Simulation summary

Q: What does DFT (r2SCAN) give for V$_2$Nb$_4$C$_3$As$_3$ (No. 15)?
A: The shortest V–C distance is 2.11 angstrom, the shortest Nb–C distance is 2.20 angstrom and the shortest V–As distance is 2.60 angstrom.